Calculations on crystalline HfYN2 on amorphous ZrO2 with 7 O/nm² between them with r2SCAN with HSE06 band edges (remark: a learned potential made the glass; doubtful) yield a Schottky barrier Φ_p of 2.338 eV. Calculations on the HfSiO4–crystalline ZrAlN2 interface, interfacial oxygen 4.5 nm⁻² with r2SCAN with HSE06 band edges (remark: a learned potential made the glass; doubtful) yield a Schottky barrier Φ_p of 4.656 eV.